| Crystal | Symmetry | System | Functional | Remark | E − E(C2/c ordering) [meV per atom] |
|---|---|---|---|---|---|
| Pb3SSe2 | C2/m, No. 12 | ordered, space group C2/m | HSE12s | doubtful: it includes the strain energy of another functional's geometry | -1.168 |